r²SCAN+rVV10 predicts that cubic Xe(100) covered by orthorhombic Ba₅Sb₄(100), fit 2 has a work of separation of 0.140 J/m², a shortest distance across of 4.31 Å and an interface dipole of 0.559 eV.

r²SCAN+rVV10 gives orthorhombic Al₂TiO₅(010) covered by hexagonal NbAu₂(101̄0) (remark: this method failed a lab check: work of separation) a work of separation of 2.01 J/m².

r²SCAN+rVV10 gives Fe2P-type Pd₂Si(0001) covered by cubic HfC(100) a work of separation of 2.77 J/m², a shortest distance across of 1.88 Å and a contact potential of -0.430 eV.

r²SCAN+rVV10 gives Fm-3m SrS(100) on I41/amd Mg2NF(001) a work of separation of 0.985 J/m², a shortest distance across of 2.69 Å and an interface dipole of -0.214 eV.

r²SCAN+rVV10 gives Fe(110) on HfC(001) (rock salt structure) a work of separation of 3.13 J/m², a work of adhesion (at most twice the metal's surface energy) of 3.13 J/m², a contact angle of 84 degrees and a spacing of 2.16 Å. As measured, Fe on HfC has a work of adhesion of 2.87 J/m² (1823 K, liquid metal, in vacuum, sessile drop contact angle).

r²SCAN+rVV10 predicts that tetragonal Bi₂O₂Se(112) covered by orthorhombic TiSi(001) (remark: this method failed a lab check: work of separation) has a work of separation of 1.60 J/m².

r²SCAN+rVV10 predicts that kesterite-type Cu₂ZnSnS₄(100) covered by cubic LaAlO₃(110), fit 2 has a work of separation of 0.799 J/m², a shortest distance across of 1.96 Å and an interface dipole of 0.00298 eV.

r²SCAN+rVV10 gives the ZrO₂(111) (baddeleyite type)/Sb(0001) interface (remark: this method failed a lab check: a work of adhesion's change between two substrates) a work of separation of 0.320 J/m² and a work of adhesion (at most twice the metal's surface energy) of 0.325 J/m².